Within HSE06, CuCoSnSe4 in Imma (+2% biaxial strain in the (001) plane) is found to have a maximum first-shell Se–neighbour separation r$_{max}$ of 2.684 Å and a strain perpendicular to the (001) plane of -1.882 %.